Simulation summary

Within DFT (r2SCAN), orthorhombic GdRu$_2$SiC in Cmcm is found to have a Drude plasma energy ħΩ_p of 3.10 eV, a root-mean-square Fermi velocity of 3.54 ×10⁵ m/s, an electrical resistivity times electron MFP of 19.4 ×10⁻¹⁶ Ω m², a lowest free-carrier plasma energy of 2.51 eV, a maximum plasma frequency of 3.65 eV and an electrical resistivity times electron mean free path (ρ·λ) for transport along the best axis of 14.1 ×10⁻¹⁶ Ω m².
Within DFT (r2SCAN), tetragonal NdPt$_3$B in P4mm is found to have a Drude plasma energy ħΩ_p of 3.78 eV, a root-mean-square Fermi velocity of 8.66 ×10⁵ m/s, an electrical resistivity times electron MFP of 30.1 ×10⁻¹⁶ Ω m², a lowest free-carrier plasma energy of 3.73 eV, a maximum plasma frequency of 3.88 eV and an electrical resistivity times electron mean free path (ρ·λ) for transport along the best axis of 28.0 ×10⁻¹⁶ Ω m².